First-principles data

monoclinic Ti3Co in C2/m
functional: EAM (force field)
conventional cell volume: 128.6 Å³
number of formula units Z: 2
volume per atom: 16.08 Å³

SrTeF6 in P-1
functional: r²SCAN
conventional cell volume (16 atoms): 256.6 Å³
volume per atom: 16.04 Å³

Na2SnCd2Te4 in C2/m
functional: PET-OMat-S (machine-learned potential)
unit cell volume (Z = 2): 597.1 Å³

rhombohedral Cu5S4 in R3m
functional: r2SCAN+rVV10
unit-cell volume (hexagonal axes): 434.4 Å³
number of atoms in the cell: 27
volume per atom: 16.09 Å³